Simulation summary

## orthorhombic Zn9Ni2Zr3 (Immm)
r2SCAN meta-GGA results
energy above the hull (EAH): 30 meV/atom
cohesive energy per atom: 3.14 eV per atom
Fermi-level density of states: 0.54 per eV per atom
bare Sommerfeld coefficient: 17.9 mJ/(mol K²)
D_calc: 7.66 g/cm3

## cubic Pd3Li4KF12 (Im-3)
r2SCAN meta-GGA results
energy above the hull (EAH): 7 meV/atom
cohesive energy per atom: 3.82 eV per atom
Fermi-level density of states: 0.59 per eV per atom
bare Sommerfeld coefficient: 28.0 mJ/(mol K²)
D_calc: 4.62 g/cm3

## tetragonal In8Sr (I4/mmm)
r2SCAN meta-GGA results
energy above the hull (EAH): 54 meV/atom
cohesive energy per atom: 2.51 eV per atom
Fermi-level density of states: 0.45 per eV per atom
bare Sommerfeld coefficient: 9.63 mJ/(mol K²)
D_calc: 6.77 g/cm3

## tetragonal In2Zr2Mg (P4/mbm)
r2SCAN meta-GGA results
energy above the hull (EAH): 114 meV/atom
cohesive energy per atom: 3.83 eV per atom
Fermi-level density of states: 0.43 per eV per atom
bare Sommerfeld coefficient: 5.05 mJ/(mol K²)
D_calc: 6.36 g/cm3